Calculated properties

Task: estimate the DFT (r2SCAN) result for monoclinic FeTi5N6 (iron titanium nitride) in C2/m.
Answer: mean Bader basin volume (Fe) 8.4 Å³, mean Bader basin volume (Ti) 7.6 Å³ and mean Bader basin volume (N) 11.2 Å³

Q: What does DFT (r2SCAN) give for orthorhombic Mg-Zn compound MgZn4 in Cmcm?
A: The mean Bader basin volume (Mg) is 6.1 Å³ and the mean Bader basin volume (Zn) is 18.0 Å³.

Task: estimate the DFT (r2SCAN) result for hexagonal Y-Ir-Au-Zn compound Y3IrAu2Zn3 in P-62m.
Answer: mean Bader basin volume (Y) 15.6 Å³, mean Bader basin volume (Ir) 25.8 Å³, mean Bader basin volume (Au) 29.8 Å³ and mean Bader basin volume (Zn) 16.6 Å³

Task: estimate the r²SCAN+rVV10 result for orthorhombic ZrTe6Cl6 in Pbcm.
Answer: mean Bader basin volume (Zr) 11.7 Å³, mean Bader basin volume (Te) 33.5 Å³ and mean Bader basin volume (Cl) 30.3 Å³